Calculated properties

Calculations on Mg6NiO8 in Fm-3m with r2SCAN yield a volume of the unit cell of 577.5 Å³ and a number of formula units Z of 4.